[DFT-HSE06] Ru5RhAl6 (P4/mmm): N(E) within ~0.4 eV of E_F = 0.531 states/eV per atom
[r2SCAN+rVV10] NiSnTe4 (P2/m): occupied Te 5s band center relative to the Fermi level = -11.42 eV, 5p orbital population per Te atom (occupied states) = 4.2, occupied Te 5p band center relative to the Fermi level = -3.11 eV
[DFT-PBEsol] Al2Fe3Ge (R-3m) (remark: not the ground state): N(E) within ~0.2 eV of E_F = 0.503 states/eV per atom, DOS spin polarization near E_F = -23.07 %, maximum local spin moment = 1.568 μB, MCA energy (positive for easy-axis anisotropy) = 0.135 meV atom⁻¹, uniaxial magnetocrystalline anisotropy constant K_u (positive for easy axis) = 1.712 MJ/m³, μ_orb of the most magnetic element = 0.055 μB
[DFT-r2SCAN] Hf2ZrIrAu2Al3 (Amm2): σ_abs/V for a small spherical nanoparticle in water at λ = 400–700 nm = 14 μm²/μm³, σ_abs/V for a small spherical nanoparticle in water at λ = 700–1350 nm = 5.2 μm²/μm³
[r2SCAN+U] RbCr(C2O4)2·2H2O (C2/m): N_V (300 K) = 4.2e+20 cm⁻³, valence-band separation E_v1 − E_v2 within the VBM spin channel = 0.17 eV, energy offset to the valence-band maximum of the other spin channel = 0.28 eV
[DFT-r2SCAN] InHCl2 (R-3m): lowest ω_opt(Γ) (< 0 if imaginary) = -63.87 cm-1, orientationally averaged electronic relative permittivity ε_r,∞ = 2.895, directionally averaged long-wavelength refractive index = 1.701, refractive index difference n_e − n_o = 0.069
[DFT-r2SCAN] NiIr2Cu (P4mm): ⟨q_Bader⟩(Ni) = 0.13 e, ⟨q_Bader⟩(Ir) = -0.14 e, ⟨q_Bader⟩(Cu) = 0.15 e
[DFT-r2SCAN] LaAsS3 (Pna21): electron effective mass for density of states calculations = 4.1 mₑ, conduction band effective density of states N_c at 300 K = 2.1e+20 cm⁻³, energy of the next conduction band above the lowest one = 0.00 eV, hole effective mass m_p* = 0.52 mₑ, hole density-of-states effective mass = 0.49 mₑ, N_V (300 K) = 8.6e+18 cm⁻³
[r2SCAN+rVV10] AuC3NH5Cl (P21/m): electric field gradient V_zz at Cl = 16.3 ×10²¹ V/m², asymmetry parameter of the electric field gradient at Cl = 0.02
[DFT-PBEsol] Cd3WN4 (I-42m) (remark: doubtful): hole eff. mass (directional harmonic avg.) = 0.847 mₑ
[HSE06+D3] O (P42/mnm), at 4 GPa: volume per atom = 13.6 A^3/atom
[DFT-r2SCAN] Cd3BeS4 (P-43m): magnetic moment per atom = 0.00 μ_B/atom